Simulation summary

With r2SCAN+U, we obtain for Sr3Cr2ZrO9 (C2) a magnetization M of 0.0 Bohr magnetons per atom.

With r²SCAN, we obtain for BaSr2CaPt (P4/mmm) a magnetization M of 0.1 Bohr magnetons per atom.

With r²SCAN, we obtain for Li3ScNi2 (P3) a magnetization M of 0.0 Bohr magnetons per atom.

Calculations on Tl3WBr2Cl6 (P-1) with r2SCAN+U+rVV10 yield a magnetization M of 0.1 Bohr magnetons per atom.

With HSE06+D3, we obtain for (Se4)(SO3F)2 (C2/m) a magnetization M of 0.0 Bohr magnetons per atom.

Calculations on LuCo (R-3m) with LDA yield a magnetization M of 0.3 Bohr magnetons per atom.

Calculations on Ir2Ni3 (R-3m) with PBEsol (remark: doubtful: two programs disagree under PBEsol) yield a magnetization M of 0.1 Bohr magnetons per atom.

With optB88-vdW, we obtain for FeIr7 (Fm-3m) (remark: not the ground state) a magnetization M of 0.4 Bohr magnetons per atom.

Calculations on NaCr5Se8 (C2/m) with r²SCAN yield a magnetization M of 1.1 Bohr magnetons per atom.

With r²SCAN, we obtain for ThB4 (P4/mbm) a magnetization M of 0.0 Bohr magnetons per atom.

Calculations on V4MnRu (Cmmm) with r²SCAN yield a magnetization M of 0.0 Bohr magnetons per atom.

Calculations on CaLa2Sc (P4/mmm) with r²SCAN yield a magnetization M of 0.1 Bohr magnetons per atom.